Within PET-MAD-S 1.6 (machine-learned potential), Sc3Al2N5 (space group I-4m2) is found to have a bulk modulus of 162 GPa.